First-principles data

[r2SCAN] copper indium tin sulfide CuIn4SnS8 (R3m, #160): interband ε2 at 3 eV = 4.1, interband ε2 at 5 eV = 9.6
[r2SCAN] IrPt2Ge4 (C2/m): interband ε2 at 0.5 eV = 36, interband ε2 at 0.75 eV = 26, interband ε2 at 1 eV = 23, interband ε2 at 1.25 eV = 31, interband ε2 at 1.5 eV = 29, interband ε2 at 2 eV = 20
[r2SCAN] Sc-Mg compound Sc5Mg4 (P6_3/mcm, #193): interband ε2 at 0.5 eV = 77, interband ε2 at 0.75 eV = 42, interband ε2 at 1 eV = 22, interband ε2 at 1.25 eV = 20, interband ε2 at 1.5 eV = 19, interband ε2 at 2 eV = 16
[r2SCAN] LaMgPd (Pmma): interband ε2 at 0.5 eV = 97, interband ε2 at 0.75 eV = 59, interband ε2 at 1 eV = 33, interband ε2 at 1.25 eV = 26, interband ε2 at 1.5 eV = 21, interband ε2 at 2 eV = 15
[r2SCAN] Sc-Rh-Ga compound Sc4Rh3Ga (P4/mmm, #123): interband ε2 at 3 eV = 9.4, interband ε2 at 5 eV = 12
[r2SCAN] Ca3Ni4Cu4 (I-43m): interband ε2 at 0.5 eV = 32, interband ε2 at 0.75 eV = 72, interband ε2 at 1 eV = 82, interband ε2 at 1.25 eV = 39, interband ε2 at 1.5 eV = 25, interband ε2 at 2 eV = 16
[r2SCAN] Y-Ag-Al compound YAg2Al (Fm-3m, #225): interband ε2 at 3 eV = 9.3, interband ε2 at 5 eV = 7.3
[r2SCAN] ordered BaMg0.5Zn0.5 (P4/mmm, #123): interband ε2 at 3 eV = 5.8, interband ε2 at 5 eV = 2.2
[r2SCAN] Y-Mg-Rh-Ag compound Y3Mg3Rh2Ag (P-62m, #189): interband ε2 at 0.5 eV = 89, interband ε2 at 0.75 eV = 52, interband ε2 at 1 eV = 44, interband ε2 at 1.25 eV = 33, interband ε2 at 1.5 eV = 21, interband ε2 at 2 eV = 19
[r2SCAN] Zr-Pd-Al compound ZrPdAl2 (P4/mmm, #123): interband ε2 at 3 eV = 13, interband ε2 at 5 eV = 9.7
[r2SCAN] Ca-Mg-Zn compound Ca3Mg8Zn3 (Immm, #71): interband ε2 at 0.5 eV = 126, interband ε2 at 0.75 eV = 72, interband ε2 at 1 eV = 41, interband ε2 at 1.25 eV = 24, interband ε2 at 1.5 eV = 16, interband ε2 at 2 eV = 9.1
[r2SCAN] SrSnGe (P63/mmc): interband ε2 at 3 eV = 21, interband ε2 at 5 eV = 6.9